Simulation summary

At the r²SCAN level, K2Fe5Se5 (I4/m) (remark: the magnetic order is undecided) shows a total magnetic moment of 0.00 μB/formula unit.
At the r²SCAN level, PuNiC2 (Amm2) shows a total magnetic moment of 0.00 μB/formula unit.
According to r²SCAN, PtSbTe (P2_13) has a total magnetic moment of 0.00 μB/formula unit.
According to r2SCAN+rVV10, Sr3LaAsSe3 (I-43m) has a total magnetic moment of 0.00 μB/formula unit.